DFT results

Cs4Pb3F10 (I4/mmm) by HSE06 with spin-orbit coupling => valley splitting at the valence band maximum (HSE06) 0.000 meV, Rashba-like share of the spin pattern at the bottom of the conduction band (HSE06 hybrid functional) 0.00 %, proportion of Rashba-type spin texture at the VB edge calculated with HSE06 0.00 %